Calculated properties

Q: What does hybrid DFT (HSE06) give for 3R-CuAlO2 (temperature: 300)?
A: The c-axis κl at T = 300 K obtained by solving the BTE at the HSE06 level is 76.83 W/m-K.
Experiment gives it a thermal conductivity of 3.5 W/(m K) (delafossite, 298 K).

Q: What does hybrid DFT (HSE06) give for Cs2I3O8(IO3) (P21) (temperature: 300)?
A: The c-axis κl at T = 300 K obtained by solving the BTE at the HSE06 level is 0.63 W/m-K.

Task: estimate the hybrid DFT (HSE06) result for SiB2O5 (P2_1) (temperature: 300).
Answer: c-axis κl at T = 300 K obtained by solving the BTE at the HSE06 level 28.88 W/m-K

Q: What does hybrid DFT (HSE06) give for rocksalt YN (Fm-3m) (temperature: 300)?
A: The c-axis κl at T = 300 K obtained by solving the BTE at the HSE06 level is 21.26 W/m-K.